Calculated properties

| Compound | Space group | Method | Remark | Result |
|---|---|---|---|---|
| Cu₂ScLaO₄ | P3̄m1 | DFT (PBEsol) | - | cell volume (Z = 1) 122.2 Å³; volume per atom 15.27 Å³ |
| Zn₅MnZr₆ | P4/mmm | DFT (r2SCAN) | - | volume of the conventional unit cell 221.2 Å³; number of formula units Z 1 |
| ordered Mg₀.₅Zn₀.₅O | R3̄m | vdW-DF-cx | - | cell volume V (hexagonal axes, 12 atoms) 116.2 Å³ |
| SiGe5P6 | Cm | r2SCAN+D3(BJ) | - | unit-cell volume (24 atoms) 514.8 Å³ |
| H2MnFeO4 | Pmc21 | SevenNet-0 (machine-learned potential) | - | cell volume V (Z = 2) 141.6 Å³ |
| zinc blende HgSe | - | DFT (PBEsol) | - | volume of the unit cell (8 atoms) 232.1 Å³; volume per atom 29.02 Å³ |
| AgPd₃Ge | P2₁/c | DFT (r2SCAN) | - | unit-cell volume 1254 Å³; number of formula units Z 16 |
| Sn₂GaCuO₆ | R3 | hybrid DFT (HSE06) | - | unit cell volume (hexagonal axes) 337.8 Å³; number of atoms in the cell 30 |
| BaV3O8 | P21/m | r2SCAN+U | - | cell volume V (24 atoms) 323.5 Å³; volume per atom 13.48 Å³ |
| CsAs3O8 | C2/c | DFT (r2SCAN) | - | volume of the conventional unit cell 707.5 Å³; number of atoms in the cell 48; volume per atom 14.74 Å³ |
| ZnMn2O4 | I41/amd | DFT (PBEsol) | not the ground state | conventional cell volume 301.2 Å³; number of atoms in the cell 28 |
| SnAu | Immm | DFT (PBEsol) | - | unit cell volume (4 atoms) 89.90 Å³ |
| NaZnAs | P-6m2 | DFT (LDA) | - | cell volume 64.04 Å³; number of atoms in the cell 3; volume per atom 21.35 Å³ |
| C4H6Se4 | P21/c | HSE06+D3(BJ) | - | cell volume 347.3 Å³; number of formula units Z 2; volume per atom 12.40 Å³ |
| B2 AuMg | - | DFT (r2SCAN) | - | unit cell volume 35.03 Å³; number of atoms in the cell 2; volume per atom 17.51 Å³ |
| RuPdNi2Si8 | P4/mmm | DFT (PBE) | - | unit cell volume 174.0 Å³; number of formula units Z 1 |